Computed values

Within PBEsol, with the gap widened to HSE06's, WSeS (space group P-3m1) is found to have an optical dielectric constant ε∞ with the gap opened to match HSE06 of 11.5 and a static dielectric constant with the band gap corrected to the HSE06 value of 11.6.
Nd2O2(O2) (space group C2/m) was studied in PBEsol, with the gap widened to HSE06's (remark: 4f levels left out), where its optical dielectric constant ε∞ with the gap opened to match HSE06 equals 3.8 and its static dielectric constant with the band gap corrected to the HSE06 value equals 14.6.
Within PBEsol, with the gap widened to HSE06's, magnesium indium telluride (MgIn2Te4) (space group I-4) is found to have an optical dielectric constant ε∞ with the gap opened to match HSE06 of 7.8 and a static dielectric constant with the band gap corrected to the HSE06 value of 10.8.
Within PBEsol, with the gap widened to HSE06's, Al5As3Se2S (space group Pmm2) (carriers: both) is found to have an optical dielectric constant ε∞ with the gap opened to match HSE06 of 6.4 and a static dielectric constant with the band gap corrected to the HSE06 value of 9.1.
Within PBEsol, with the gap widened to HSE06's, ScGa3O6 (space group R3) (carriers: electrons) is found to have an optical dielectric constant ε∞ with the gap opened to match HSE06 of 4.0 and a static dielectric constant with the band gap corrected to the HSE06 value of 16.7.
thallium indium fluoride (TlInF6) (space group Pmn2_1) (carriers: electrons) was studied in PBEsol, with the gap widened to HSE06's, where its optical dielectric constant ε∞ with the gap opened to match HSE06 equals 3.0 and its static dielectric constant with the band gap corrected to the HSE06 value equals 12.6.
Within PBEsol, with the gap widened to HSE06's, CdZnGe2P4 (space group I-4) is found to have an optical dielectric constant ε∞ with the gap opened to match HSE06 of 10.2 and a static dielectric constant with the band gap corrected to the HSE06 value of 12.2.